{"formula": "monoclinic MoO2(10-1)/hexagonal SrCuAs(10-10) stack", "xc": "r²SCAN+rVV10", "remark": "this method failed a lab check: work of separation", "work of interfacial separation [J m⁻²]": 1.40}
{"formula": "monoclinic Lu2WO6(001)/orthorhombic YFeO3(100) stack", "xc": "r²SCAN+rVV10", "work of interfacial separation [J m⁻²]": 2.20, "shortest interatomic distance across the interface [Å]": 1.93}
{"formula": "hexagonal MoN(11-20)/hexagonal TaS2(0001) stack", "xc": "r²SCAN+rVV10", "work of interfacial separation [J m⁻²]": 1.68, "shortest interatomic distance across the interface [Å]": 2.43, "CPD [eV]": -2.06}
{"formula": "Fm-3m Ca(110) on Pna21 CdP2(100)", "xc": "r²SCAN+rVV10", "remark": "this method failed a lab check: work of separation", "work of interfacial separation [J m⁻²]": 1.59}
{"formula": "R-3m Sb(0001) on Cmcm CaAg(001)", "xc": "r²SCAN+rVV10", "work of interfacial separation [J m⁻²]": 1.28, "shortest interatomic distance across the interface [Å]": 2.75, "CPD [eV]": 1.05}
{"formula": "rutile-structured IrO2(100)–W(110) interface", "xc": "r²SCAN+rVV10", "remark": "this method failed its lab check", "work of separation (WoS) [J m⁻²]": 4.65, "interfacial work of adhesion (bounded above by 2γ of the metal) [J m⁻²]": 4.65, "Young's contact angle [°]": 79}
{"formula": "tetragonal TaO2(100)/cubic CoSi(110) stack", "xc": "r²SCAN+rVV10", "work of interfacial separation [J m⁻²]": 1.46, "shortest interatomic distance across the interface [Å]": 1.69, "CPD [eV]": -0.498}
{"formula": "Pm-3m NdCd(100) on Pnma Cs2S(100)", "xc": "r²SCAN+rVV10", "remark": "this method failed a lab check: work of separation", "work of interfacial separation [J m⁻²]": 0.43}
{"formula": "monoclinic MgGeO3(110)/rhombohedral RbLaS2(10-11) stack", "xc": "r²SCAN+rVV10", "work of interfacial separation [J m⁻²]": 0.71, "shortest interatomic distance across the interface [Å]": 2.44, "interface dipole barrier [eV]": 1.14}
{"formula": "rhombohedral RbPrSe2(0001)/hexagonal MoSe2(0001) stack", "xc": "r²SCAN+rVV10", "work of interfacial separation [J m⁻²]": 0.230, "shortest interatomic distance across the interface [Å]": 3.45, "interface dipole barrier [eV]": -2.05}
{"formula": "cubic Ti3InN(100)/tetragonal IrO2(110) stack", "xc": "r²SCAN+rVV10", "work of interfacial separation [J m⁻²]": 5.02, "shortest interatomic distance across the interface [Å]": 1.87, "CPD [eV]": -2.40}
{"formula": "cubic Na(111)/cubic Cu2O(111) stack", "xc": "r²SCAN+rVV10", "remark": "this method failed a lab check: work of separation", "work of interfacial separation [J m⁻²]": 1.19}
{"formula": "Fm-3m LaS(100) on Pmmn Cu3Ge(001)", "xc": "r²SCAN+rVV10", "work of interfacial separation [J m⁻²]": 1.81, "shortest interatomic distance across the interface [Å]": 2.54, "CPD [eV]": -2.67}
{"formula": "cubic Ar(100)/orthorhombic Sr2Sn(100) stack", "xc": "r²SCAN+rVV10", "work of interfacial separation [J m⁻²]": 0.0976, "shortest interatomic distance across the interface [Å]": 3.31, "interface dipole barrier [eV]": -0.518}
{"formula": "tetragonal Ba4As2O(001)/orthorhombic Si2CN4(100) stack", "xc": "r²SCAN+rVV10", "work of interfacial separation [J m⁻²]": 0.796, "shortest interatomic distance across the interface [Å]": 2.42, "interface dipole barrier [eV]": -1.67}
{"formula": "hexagonal AlB2(0001)/tetragonal CoSn2(110) stack", "xc": "r²SCAN+rVV10", "work of interfacial separation [J m⁻²]": 1.91, "shortest interatomic distance across the interface [Å]": 2.37, "CPD [eV]": 0.02}
{"formula": "Fm-3m HoTe(100) on I-43d Y2C3(100)", "xc": "r²SCAN+rVV10", "work of interfacial separation [J m⁻²]": 0.99, "shortest interatomic distance across the interface [Å]": 2.38, "CPD [eV]": 0.66}
{"formula": "ZrO2(001) (baddeleyite type)–Sn(100) interface", "xc": "r²SCAN+rVV10", "remark": "this method failed a lab check: a work of adhesion's change between two substrates", "work of separation (WoS) [J m⁻²]": 0.65, "interfacial work of adhesion (bounded above by 2γ of the metal) [J m⁻²]": 0.65, "Young's contact angle [°]": 85}
{"formula": "P63/mmc Tm(0001) on Pm-3m CoAl(110), fit 2", "xc": "r²SCAN+rVV10", "work of interfacial separation [J m⁻²]": 3.51, "shortest interatomic distance across the interface [Å]": 2.57, "CPD [eV]": -1.64}
{"formula": "trigonal TiTe2(0001)/cubic BaTe(100) stack", "xc": "r²SCAN+rVV10", "remark": "this method failed a lab check: work of separation", "work of interfacial separation [J m⁻²]": 0.355}
{"formula": "orthorhombic ZrGe(110)/monoclinic Zn2V2O7(021) stack", "xc": "r²SCAN+rVV10", "remark": "this method failed a lab check: work of separation", "work of interfacial separation [J m⁻²]": 1.61}
{"formula": "tetragonal MnIr(112)/orthorhombic Bi2SiO5(110) stack", "xc": "r²SCAN+rVV10", "remark": "this method failed a lab check: work of separation", "work of interfacial separation [J m⁻²]": 1.90}
{"formula": "cubic Mo3Si(110)/orthorhombic NiSi(001) stack", "xc": "r²SCAN+rVV10", "work of interfacial separation [J m⁻²]": 4.57, "shortest interatomic distance across the interface [Å]": 2.37, "CPD [eV]": -0.785}
{"formula": "Fm-3m ThSe(100) on C2/m Ni3Sn4(001)", "xc": "r²SCAN+rVV10", "work of interfacial separation [J m⁻²]": 1.70, "shortest interatomic distance across the interface [Å]": 2.47, "CPD [eV]": -1.83}
{"formula": "Fm-3m PaN(111) on Imma MgB7(001)", "xc": "r²SCAN+rVV10", "remark": "this method failed a lab check: work of separation", "work of interfacial separation [J m⁻²]": 3.27}
{"formula": "hexagonal AlN(10-10)/orthorhombic SiSe2(010) stack", "xc": "r²SCAN+rVV10", "work of interfacial separation [J m⁻²]": 0.402, "shortest interatomic distance across the interface [Å]": 2.70, "interface dipole barrier [eV]": 0.875}
{"formula": "tetragonal Pt2Si(112)/rhombohedral BaTiO3(11-20) stack", "xc": "r²SCAN+rVV10", "remark": "this method failed a lab check: work of separation", "work of interfacial separation [J m⁻²]": 1.23}
{"formula": "cubic SrO(100)/monoclinic PbTi3O7(100) stack", "xc": "r²SCAN+rVV10", "work of interfacial separation [J m⁻²]": 1.36, "shortest interatomic distance across the interface [Å]": 1.82, "interface dipole barrier [eV]": -0.97}
{"formula": "monoclinic As2Te3(201)/cubic AlSb(110) stack", "xc": "r²SCAN+rVV10", "work of interfacial separation [J m⁻²]": 0.336, "shortest interatomic distance across the interface [Å]": 2.70, "interface dipole barrier [eV]": -0.290}
{"formula": "Pd(001) on ZnAl2O4(001) (spinel structure)", "xc": "r²SCAN+rVV10", "remark": "this method failed a lab check: a work of adhesion's change between two substrates", "work of separation (WoS) [J m⁻²]": 1.15, "interfacial work of adhesion (bounded above by 2γ of the metal) [J m⁻²]": 1.15, "Young's contact angle [°]": 117}
{"formula": "tetragonal NbRu(101)/tetragonal HfSiO4(100) stack, coincidence cell 4", "xc": "r²SCAN+rVV10", "remark": "this method failed a lab check: work of separation", "work of interfacial separation [J m⁻²]": 1.22}
{"formula": "I4/mmm VNi3(112) on Cc Cu2GeSe3(010)", "xc": "r²SCAN+rVV10", "remark": "this method failed a lab check: work of separation", "work of interfacial separation [J m⁻²]": 2.48}